DFT results

| formula | space group | functional | total magnetic moment per atom [Bohr magnetons per atom] |
|---|---|---|---|
| Mn2VO(PO4)2 | I4cm | r2SCAN+U+rVV10 | 0.00 |